[mTASK] cobalt(III) oxyfluoride (P4_12_12, No. 92), uudd state: largest local magnetic moment (spin contribution) = 2.964 μ_B
[r2SCAN meta-GGA] Ni3RhAs8 (P2/m, No. 10): reflectivity (450 nm) = 56 %, reflectivity (550 nm) = 54 %, reflectivity (633 nm) = 52 %, reflectivity (650 nm) = 52 %
[r2SCAN meta-GGA] Ag7Zn2Al3 (P2/m, No. 10): density of states at the Fermi level = 0.27 per eV per atom
[r2SCAN+U+rVV10 shifted to the HSE06 gap] MnF6 (P-1, No. 2): n(0) = 2.12, clamped-ion dielectric permittivity ε(∞) = 4.50, refractive index at 589 nm = 2.65, zero-frequency electronic birefringence Δn(0) = 0.627, birefringence at 589 nm = 1.219, photon energy hν at the 1 per micron onset of direct absorption = 2.22 eV
[r2SCAN + SOC] Ba2Al2O5 (Imma), holes: thermoelectric power (TEP) at 900 K with doping of 1e+18 per cubic centimetre = 817 μV K⁻¹, thermoelectric power (TEP) at 900 K with doping of 1e+19 per cubic centimetre = 619 μV K⁻¹, thermoelectric power (TEP) at 900 K with doping of 1e+20 per cubic centimetre = 421 μV K⁻¹, thermoelectric power (TEP) at 900 K with doping of 1e+21 per cubic centimetre = 227 μV K⁻¹
[DFT (PBEsol)] Sc2TiInO6 (R3, No. 146), at 6 gigapascals: calculated VBM–CBM gap = 0.0 eV
[r2SCAN with HSE06 band edges] potassium metatitanate (Cmcm, No. 63), O self-interstitial, growth conditions giving the lowest defect formation energy (remark: further charges may be stable): ΔEf(q = 0) with the Fermi energy at the VBM = 1.46 eV, ΔEf(q = -1) with the Fermi energy at the VBM = 4.44 eV, ΔEf(q = -2) with the Fermi energy at the VBM = 7.55 eV
[PET-OMAD-S (machine-learned potential)] Mg3Zr4 (P6_3/m, No. 176): bulk modulus B = 67 GPa
[Stillinger-Weber (force field)] Zn3Hg3Se2S4 (Cm): bulk modulus B = 73 GPa
[r2SCAN meta-GGA] NbFeCoAl (F-43m): calculated VBM–CBM gap = 0.0 eV
[r2SCAN+rVV10] BaZnSiS4 (Fdd2): bulk modulus B = 42 GPa
[r2SCAN+SOC] SrRhGa6 (P4/mmm): calculated VBM–CBM gap = 0.0 eV